Sc$_2$SiGeTe$_6$ (space group R3) was studied in MACE-MPA-0+D3(BJ) (machine-learned potential), where its unit cell volume (hexagonal axes) equals 860.1 Å³ and its number of formula units Z equals 3.
Within DFT (r2SCAN), the Ni-Au-Ag compound Ni$_4$Au$_2$Ag$_3$ (space group C2/m) is found to have a volume of the conventional unit cell of 256.8 Å³ and a number of formula units Z of 2.
Within DFT (r2SCAN), yttrium zirconium boride (YZrB$_4$) (space group P6/mmm) is found to have a unit cell volume (6 atoms) of 66.84 Å³.
monoclinic Ba$_2$TiO$_4$ was studied in PET-OMATPES (a learned potential that was trained on r2SCAN), at its own relaxed structure and not DFT's, where its volume of the unit cell equals 497.8 Å³ and its number of atoms in the cell equals 28.
PbSbTe$_2$ (space group R$\bar{3}$m) was studied in DFT (r2SCAN), where its unit cell volume (hexagonal axes, 12 atoms) equals 392.8 Å³ and its volume per atom equals 32.73 Å³.
Within OFR2, Heusler Pd$_2$MnSn is found to have a cell volume of 254.7 Å³ and a number of formula units Z of 4.
Within r2SCAN+rVV10, Au$_2$WSiTe$_5$ (space group P$\bar{1}$) is found to have a unit cell volume of 1036 Å³ and a number of formula units Z of 4.
potassium ruthenium sulfide (K$_2$RuS$_2$) (space group Immm) was studied in r2SCAN+rVV10, where its unit cell volume equals 242.9 Å³ and its number of formula units Z equals 2.